crystal; functional; remark; κ at 300 K in the Allen-Feldman model [W/(m·K)]; thermal diffusivity (300 K) [mm²/s]
melt-quenched amorphous 79Al₂O₃·21B₂O₃; r²SCAN+rVV10; "a learned potential made the glass; this method failed its lab check; its conductivities tend to be low"; 1.31; 0.547
amorphous La88Al12 oxide; r²SCAN+rVV10; "a learned potential made the glass; this method failed its lab check; its conductivities tend to be low"; 0.718; 0.342
melt-quenched amorphous Sn₅Ge₂₆As₁₉Te₅₀; r²SCAN+rVV10; "a learned potential made the glass; this method failed its lab check; its conductivities tend to be low"; 0.137; 0.109
melt-quenched amorphous Ge₇As₃₁Se₆₂; r²SCAN+rVV10; "a learned potential made the glass; this method failed its lab check; its conductivities tend to be low"; 0.144; 0.110
melt-quenched amorphous Ge₂₁Te₁₂Se₄₇S₂₀; r²SCAN+rVV10; "a learned potential made the glass; this method failed its lab check; its conductivities tend to be low"; 0.129; 0.102
melt-quenched amorphous 30.7Al₂O₃·26.1HfO₂·24.8ZrO₂·18.3SiO₂; r²SCAN+rVV10; "a learned potential made the glass; this method failed its lab check; its conductivities tend to be low"; 0.929; 0.383
amorphous Hf88Y12 oxide; r²SCAN+rVV10; "a learned potential made the glass; this method failed its lab check; its conductivities tend to be low"; 0.843; 0.333
amorphous Ta56Ti37Nb7 oxide; r²SCAN+rVV10; "a learned potential made the glass; this method failed its lab check; its conductivities tend to be low"; 0.777; 0.336
melt-quenched amorphous Si₀.₆₃Al₀.₃₇O₁.₃₄₃N₀.₃₁₅; r²SCAN+rVV10; "a learned potential made the glass; this method failed its lab check; its conductivities tend to be low"; 1.08; 0.544
melt-quenched amorphous Al₀.₅Si₀.₅O₀.₇N₀.₇; r²SCAN+rVV10; "a learned potential made the glass; this method failed its lab check; its conductivities tend to be low"; 1.35; 0.615
melt-quenched amorphous 84HfO₂·16TiO₂; r²SCAN+rVV10; "a learned potential made the glass; this method failed its lab check; its conductivities tend to be low"; 0.874; 0.337
melt-quenched amorphous 58GeO₂·42SiO₂; r²SCAN+rVV10; "a learned potential made the glass; this method failed its lab check; its conductivities tend to be low"; 0.640; 0.366
melt-quenched amorphous Hf₀.₈₉Al₀.₁₁O₀.₉₁₂N₀.₆₈₈; r²SCAN+rVV10; "a learned potential made the glass; this method failed its lab check; its conductivities tend to be low"; 0.788; 0.323
melt-quenched amorphous 93SiO₂·7K₂O; r²SCAN+rVV10; "a learned potential made the glass; this method failed its lab check; its conductivities tend to be low"; 0.806; 0.500
amorphous Ge31Sb11Te58; r²SCAN+rVV10; "a learned potential made the glass; this method failed its lab check; its conductivities tend to be low"; 0.163; 0.131
melt-quenched amorphous 47.1TiO₂·32.5HfO₂·15.7WO₃·4.7Ta₂O₅; r²SCAN+rVV10; "a learned potential made the glass; this method failed its lab check; its conductivities tend to be low"; 0.798; 0.334
melt-quenched amorphous 43.9Ta₂O₅·56.1SrO; r²SCAN+rVV10; "a learned potential made the glass; this method failed its lab check; its conductivities tend to be low"; 0.580; 0.273
melt-quenched amorphous 68.5SiO₂·22.8SrO·8.7K₂O; r²SCAN+rVV10; "a learned potential made the glass; this method failed its lab check; its conductivities tend to be low"; 0.642; 0.357
melt-quenched amorphous Ge₁₅As₂₉Te₁₀S₄₆; r²SCAN+rVV10; "a learned potential made the glass; this method failed its lab check; its conductivities tend to be low"; 0.166; 0.124
amorphous Zr53La26Ti12Si9 oxide; r²SCAN+rVV10; "a learned potential made the glass; this method failed its lab check; its conductivities tend to be low"; 0.862; 0.365
amorphous Al91Zr9 oxynitride with 41% N; r²SCAN+rVV10; "a learned potential made the glass; this method failed its lab check; its conductivities tend to be low"; 1.41; 0.587
melt-quenched amorphous 31.2Al₂O₃·28.8Ta₂O₅·40TiO₂; r²SCAN+rVV10; "a learned potential made the glass; this method failed its lab check; its conductivities tend to be low"; 0.890; 0.375
melt-quenched amorphous Hf₀.₃₉Zr₀.₃₆La₀.₂₅O₀.₉₃₈N₀.₆₂₅; r²SCAN+rVV10; "a learned potential made the glass; this method failed its lab check; its conductivities tend to be low"; 0.775; 0.342
melt-quenched amorphous 53Ta₂O₅·47Bi₂O₃; r²SCAN+rVV10; "a learned potential made the glass; this method failed its lab check; its conductivities tend to be low"; 0.607; 0.281
melt-quenched amorphous 54.3SiO₂·27.2TiO₂·8.7La₂O₃·9.8SrO; r²SCAN+rVV10; "a learned potential made the glass; this method failed its lab check; its conductivities tend to be low"; 0.731; 0.357
melt-quenched amorphous Si₄₆C₂₀N₃₄ (2.736 g/cm3); r²SCAN+rVV10; "a learned potential made the glass; the glass is under strong stress; this method failed its lab check; its conductivities tend to be low"; 1.35; 0.672
amorphous Hf78Al22 oxide; r²SCAN+rVV10; "a learned potential made the glass; this method failed its lab check; its conductivities tend to be low"; 0.871; 0.339
melt-quenched amorphous Ge₉Te₈₄S₇; r²SCAN+rVV10; "a learned potential made the glass; this method failed its lab check; its conductivities tend to be low"; 0.132; 0.117
amorphous Zr66Sr18Al16 oxide; r²SCAN+rVV10; "a learned potential made the glass; this method failed its lab check; its conductivities tend to be low"; 0.902; 0.382
melt-quenched amorphous Ge₉Si₁₀As₂₇Se₅₄; r²SCAN+rVV10; "a learned potential made the glass; this method failed its lab check; its conductivities tend to be low"; 0.141; 0.109
melt-quenched amorphous LaO₁.₀₇₂N₀.₂₈₅; r²SCAN+rVV10; "a learned potential made the glass; this method failed its lab check; its conductivities tend to be low"; 0.677; 0.351
amorphous Ge18Ga14Se68; r²SCAN+rVV10; "a learned potential made the glass; this method failed its lab check; its conductivities tend to be low"; 0.157; 0.119